Simulation summary

- rhombohedral Tm$_{2}$RuZn$_{3}$ (R$\bar{3}$m, #166): DFT (r2SCAN) cell volume (hexagonal axes, 18 atoms) 314.6 Å³
- Fe5Si (Cmmm): PET-OMat-S (machine-learned potential) cell volume (Z = 2) 133.9 Å³
- C14H12AgN3O5 (P-1): r2SCAN+rVV10 cell volume (70 atoms) 675.5 Å³
- moschelite (HgI): rev-vdW-DF2 cell volume 287.8 Å³, number of atoms in the cell 8, volume per atom 35.98 Å³